Calculated properties

Formula; Symmetry; Functional; Remark; Result
GeSi7; #156; r²SCAN; -; "unit cell volume 163.1 Å³; number of formula units Z 1; volume per atom 20.39 Å³"
Ge24N31H; #160; r²SCAN; -; "unit cell volume (hexagonal axes) 1677 Å³; number of atoms in the cell 168"
NbMo6; Fmmm; GGA-PBEsol; -; "unit cell volume 436.8 Å³; number of atoms in the cell 28; volume per atom 15.60 Å³"
BaSrCoUO6; #4; r2SCAN+U; -; "unit cell volume (20 atoms) 286.8 Å³; volume per atom 14.34 Å³"
KCu2Se2; #139; r2SCAN+rVV10; -; "unit cell volume 208.8 Å³; number of formula units Z 2"
PbCdSTe; #156; PBEsol+D3(BJ); -; "unit cell volume 127.0 Å³; number of formula units Z 1"
SnGeSi4C4; #8; r²SCAN; -; "unit cell volume 261.3 Å³; number of formula units Z 2; volume per atom 13.07 Å³"
CrS; #194; HSE; not the ground state; "unit cell volume 66.80 Å³; number of atoms in the cell 4"
MnTiSe4; #10; r2SCAN+rVV10; -; unit cell volume (Z = 1) 129.8 Å³
Y8Cu3Si3S21; P21; r²SCAN; -; "unit cell volume (Z = 2) 1465 Å³; volume per atom 20.93 Å³"
HgAg4; #71; GGA-PBEsol; -; "unit cell volume (Z = 2) 174.3 Å³; volume per atom 17.43 Å³"
HgGa2SnAs4; #121; r²SCAN; -; unit cell volume (Z = 2) 408.0 Å³
Ag3AuSn; #8; GGA-PBEsol; -; "unit cell volume 178.7 Å³; number of atoms in the cell 10; volume per atom 17.87 Å³"
CuFe2(CN)3; #36; r²SCAN; -; unit cell volume (Z = 4) 411.1 Å³
AgCl; #194; GGA-PBE; -; unit cell volume (Z = 2) 105.5 Å³
Ag2CdGeS4; #121; PET-MAD-S 1.6 (machine-learned potential); -; unit cell volume (16 atoms) 368.3 Å³
PbI2; Cmc21; DFT-LDA; -; "unit cell volume 469.5 Å³; number of atoms in the cell 12"
GeO; #64; rev-vdW-DF2; -; "unit cell volume 240.9 Å³; number of formula units Z 8"
LuBiAl2O6; #123; DFT-LDA; -; "unit cell volume 98.66 Å³; number of formula units Z 1"
Mg2YN; R-3m; SCAN+rVV10; -; unit cell volume (hexagonal axes, 12 atoms) 225.7 Å³
ZrSn2S2Se4; #12; SevenNet-l3i5+D3(BJ) (machine-learned potential); -; "unit cell volume 438.3 Å³; number of formula units Z 2"
CsI; Fm-3m; GGA-PBEsol; -; "unit cell volume 446.8 Å³; number of atoms in the cell 8; volume per atom 55.85 Å³"
orthorhombic Ba2SiO4; Pnma; revTPSS; -; unit cell volume (28 atoms) 445.8 Å³
CsTaCl3; #194; r²SCAN; -; "unit cell volume 276.9 Å³; number of atoms in the cell 10"
La6MgSi2; #189; r²SCAN; -; unit cell volume (9 atoms) 278.0 Å³
Ta2MnCo3; #166; r²SCAN; -; "unit cell volume (hexagonal axes) 231.5 Å³; number of atoms in the cell 18; volume per atom 12.86 Å³"
Al3InAs4; #215; CHGNet 0.3.0 (machine-learned potential); -; "unit cell volume 198.6 Å³; number of formula units Z 1"
Ni2VAl; Fm-3m; r²SCAN; -; "unit cell volume 191.1 Å³; number of atoms in the cell 16; volume per atom 11.95 Å³"
Mn8Ir9Ga2; #99; r²SCAN; -; unit cell volume (19 atoms) 269.6 Å³
B2NP; #187; optB88-vdW; -; "unit cell volume (4 atoms) 50.36 Å³; volume per atom 12.59 Å³"
W7Ni; I4/mmm; r²SCAN; -; unit cell volume (Z = 2) 247.1 Å³
RuNiGeSi; Pm; MACE-MPA-0 (machine-learned potential); -; unit cell volume (Z = 2) 109.5 Å³